Calculated properties

## RuNi8 [I4/mmm, No. 139]
r²SCAN results
remark: doubtful
589 nm reflectivity: 69.62 %
real refractive index (589 nm): 2.717
optical constant k at λ = 589 nm: 4.686
real refractive index (193 nm): 1.434
optical constant k at λ = 193 nm: 1.833